First-principles data

With r2SCAN, we obtain for arsenopyrite-type FeAsTe (at 300 K) a lattice thermal conductivity (κl) along [100] of 17 W/mK, a lattice contribution to the b-axis thermal conductivity of 18 W/mK and a κL,c of 19 W/mK.

With HSE06, we obtain for Y2Ir2Cu (space group No. 71) (-1.5% uniaxial strain along [010]) a density of electronic states g(E) within roughly 0.2 eV on either side of the Fermi level of 0.446 states/eV per atom, a ΔE vs. the undeformed cell of 1.581 meV per atom and a σ (uniaxial, tension positive) of -1.643 GPa.

With PBEsol, we obtain for WAlO4 (space group C2/m) (+3% biaxial strain in the (100) plane) a theoretical band gap of 0.98 eV.

With r2SCAN, we obtain for CuPtS2 (space group No. 53) a N(EF) with SOC of 0.31 per eV per atom and a spin-orbit-corrected cohesive energy E_coh of 4.10 eV atom⁻¹.

With r2SCAN, we obtain for Pb3ZrTiSnO9 (space group No. 8) (-1.5% biaxial strain in the (010) plane, other dimensions held) a theoretical Eg (direct) of 3.373 eV.

Calculations on Cs4V2O3(SO4)4 (space group P-1) with r2SCAN yield an energy above the convex hull of 0.0 meV per atom, a cohesion energy of 4.69 eV atom⁻¹ and a density of 3.44 g/cm^3.

Calculations on Sc6Sn2Sb (space group No. 189) with r2SCAN yield a magnetic polarization J of 0.31 T and a spin polarization P at the Fermi energy of -43 %.

With HSE06, we obtain for Ba2Ag2CuZnF14 (space group C2/c) a theoretical Eg^dir of 0.50 eV.

Calculations on AgInI2 (space group No. 12) with r2SCAN+rVV10 shifted to the HSE06 gap yield a principal refractive index at 589 nm (axis inclined 13° to c) of 2.59, a refractive index at 589 nm for light polarized along b of 2.70 and a principal refractive index at 589 nm (17° from a) of 2.83.

With r2SCAN+U, we obtain for FeTiO4 (space group I-4m2) (remark: metallic, and in good metals electrons carry most of the heat) a bulk modulus divided by modulus of rigidity of 2.64, a longitudinal sound velocity vL of 7.79 km/s, a shear sound velocity of 3.91 km/s, an average acoustic velocity of 4.38 km/s, a characteristic Debye temperature Θ of 583 K and a κ_min of 1.7 W/mK.

With r2SCAN+rVV10 with dielectric-dependent hybrid r2SCAN band edges, we obtain for a film of CdSnP2 (100) on MgGeAs2 (001), lattice match 3 (remark: not checked against measurements) a valence-band offset (film minus the substrate) of -0.08 eV and a conduction-band offset (film minus the substrate) of -0.47 eV.

Calculations on CaMgAg2Sb2 (space group No. 6) with r2SCAN yield a volume per atom of 24.6 Å³ per atom.